Within DFT-PBEsol, RhAgNiAl5 (P3m1) is found to have an electronic DOS in a window of about ±0.2 eV centered on the Fermi energy of 0.239 states/eV per atom.
In₂Sn₂Se₅ (C2/m) was studied in r²SCAN+rVV10, where its C46 equals -1.3 GPa.
Within PBEsol+DMFT, CsCuF₃ (P4/mbm) is found to have a largest paramagnetic-state d-shell local moment at long times of 0.965 Bohr magnetons and a largest instantaneous d-electron local moment of 0.987 Bohr magnetons.
Within DFT (r2SCAN), TaNi₅Rh₂ (Pbam) is found to have a magnetization of 0.39 T and a spin polarization P at the Fermi energy of -56 %.
La₆Rh₃Sn (P2₁/m) was studied in DFT (r2SCAN), where its La 5d electron count per atom (filled states) equals 2.0, its occupied La 5d band centre relative to EF equals -1.92 eV, its La 4f electron count per atom (filled states) equals 0.2, its occupied La 4f band centre relative to EF equals -1.99 eV, its Rh 4d electron count per atom (filled states) equals 8.3 and its occupied Rh 4d band centre relative to EF equals -2.66 eV.
Y(OH)₂Cl (P2₁/m) was studied in hybrid DFT (HSE06), where its computed direct band gap equals 6.20 eV and its computed fundamental gap including spin–orbit effects equals 6.19 eV.
Within PET-OMat-S (machine-learned potential), MnRuIr₄ (P2/m) is found to have a bulk modulus B0 of 224 GPa.
Within r²SCAN + SOC, YSc₂N₃ (P3̄m1) (remark: The undoped crystal's own electrons and holes change the coefficient by 10 μV/K or more up to 10¹⁹ per cm³ at 600 K and up to 10²⁰ at 900 K, and the second set's often at heavier doping and lower temperature too. Those values, of which some even have their sign reversed, hang on the gap, and on giving electrons and holes the same relaxation time. r2SCAN usually makes a gap too narrow. HSE06 gives these bands a gap of 0.90 eV) is found to have an intrinsic Seebeck coefficient along the a axis at 300 K of -286 μV K⁻¹, an intrinsic Seebeck coefficient along the a axis at 600 K of -148 μV K⁻¹, an intrinsic Seebeck coefficient along the a axis at 900 K of -103 μV K⁻¹, an intrinsic Seebeck coefficient along the c axis at 300 K of -271 μV K⁻¹, an intrinsic Seebeck coefficient along the c axis at 600 K of -162 μV K⁻¹ and an intrinsic Seebeck coefficient along the c axis at 900 K of -120 μV K⁻¹.